Computed values

When AgO$_{4}$PSr (space group I$\bar{4}$) is calculated with DFT (PBEsol), the minimum optical phonon frequency ω$_{min}$ at the Γ point (imaginary modes negative) is 46.30 cm^-1, the direction-averaged optical dielectric constant is 2.825, the zero-frequency electronic refractive index (directional average) is 1.681 and the birefringence n$_{∥}$ − n$_{⊥}$ relative to the optic axis is -0.023.
We ran r2SCAN with HSE06 band edges on interstitial indium in cubic spinel zinc indate (growth conditions most conducive to defect formation) (remark: further charges may be stable) and found that its formation energy (charge +3, Fermi level at VBM) is -6.54 eV, its formation energy (charge +2, Fermi level at VBM) is -3.83 eV and its formation energy (charge 0, Fermi level at VBM) is 1.94 eV.
When SnZr$_{3}$ (space group Pm$\bar{3}$m) is calculated with r2SCAN meta-GGA, the 450 nm reflectance is 56 %, the 550 nm reflectance is 48 %, the 633 nm reflectance is 49 % and the 650 nm reflectance is 52 %.
When Ra6PuO8 (space group Fm-3m) is calculated with r2SCAN+U, the unsigned on-site spin magnetic moment (Pu, w/ SOC) is 3.42 μB and the total spin moment (SOC included) is 3.84 μB per formula unit.
We ran r2SCAN meta-GGA on Zr2PdGa (space group Amm2) and found that its atomic volume is 19.1 Å³ per atom.
We ran PET-OMAD-S (machine-learned potential) on Ir$_{3}$Ru (space group Cmmm) and found that its relative total energy (I4/mmm phase taken as zero) is 7.56 meV atom⁻¹.
We ran DFT (PBEsol) on AlNbO$_{6}$Pb$_{2}$ (space group Fm$\bar{3}$m) and found that its minimum optical phonon frequency ω$_{min}$ at the Γ point (imaginary modes negative) is 15.83 cm^-1, its direction-averaged optical dielectric constant is 6.857, its zero-frequency electronic refractive index (directional average) is 2.619 and its birefringence n$_{∥}$ − n$_{⊥}$ relative to the optic axis is 0.000.
When Ti5Co3 (space group P4/mmm) is calculated with r2SCAN meta-GGA, the K$_{0}$ is 143 GPa.
We ran rVV10 on a neutral platinum antisite on the selenium site (site 1 of 4) in Pt$_{3}$Se$_{8}$Ta (space group P$\bar{3}$m1) (36-atom supercell, referenced to the pure elements) and found that its defect formation enthalpy ΔH$_{f}$ is 1.29 eV.
When a nanosheet of Mo$_{4}$S$_{5}$Se$_{2}$Te (space group Pm) (1-layer slab) is calculated with SCAN+rVV10, the calculated minimum direct energy gap is 1.769 eV.
When C$_{7}$H$_{7}$Br$_{2}$N (space group P2$_{1}$/c) is calculated with r2SCAN+rVV10, the avg. Bader vol. (C) is 9.5 Å³, the avg. Bader vol. (H) is 6.3 Å³, the avg. Bader vol. (N) is 16.0 Å³ and the avg. Bader vol. (Br) is 35.1 Å³.
When AgIn$_{3}$Sb$_{2}$Te$_{2}$ (space group P$\bar{4}$m2) is calculated with HSE06 hybrid DFT, the calculated minimum direct energy gap is 0.439 eV.